Computed values

Zn4CoY (Pmma, #51); r2SCAN; theoretical band gap: 0.00 eV
PdCuSbS3 (P2_12_12_1, #19); r2SCAN; shear elastic modulus: 24 GPa; elastic modulus: 62 GPa
AgCu4Er (F-43m, #216); r2SCAN; average Bader charge of Er: 1.59 e; average Bader charge of Cu: -0.30 e; average Bader charge of Ag: -0.41 e
CH7F5N6O2S (P-1, #2); r2SCAN+rVV10; stiffness coefficient c44: 7.1 GPa; stiffness coefficient c55: 12.0 GPa; stiffness coefficient c66: 9.5 GPa; stiffness coefficient c14: -2.3 GPa; stiffness coefficient c15: -2.1 GPa; stiffness coefficient c16: 2.3 GPa
TiSiO4 (I4_1md, #109); r2SCAN; hole effective mass mh* harmonically averaged over directions: 1.556 mₑ
PuHg2TlBr8 (P-1, #2); r2SCAN+rVV10; magnitude of ms(Pu) with SOC: 4.61 μ_B; net spin moment μS from a spin-orbit calculation: 4.86 μB per formula unit
CrTi3V2(PO4)6 (R3); HSE06; theoretical smallest direct band-gap energy Eg,dir: 1.63 eV
MoBaN3 (C2/m, #12); r2SCAN; conduction-band Fröhlich electron–phonon coupling constant: 2.48; binding energy of the electron polaron: 111 meV; hole polaron coupling constant (Froehlich alpha): 1.77; hole-polaron binding energy Eb: 83 meV; ⟨ħω_LO⟩: 46 meV